First-principles data

* D019 Fe3Ga [P63/mmc]: r2SCAN energy above hull 38 meV/atom, cohesive energy 4.30 eV/atom, states at Fermi level 0.49 per eV per atom, unenhanced Sommerfeld coefficient 4.64 mJ/(mol K²), density 8.07 g/cm³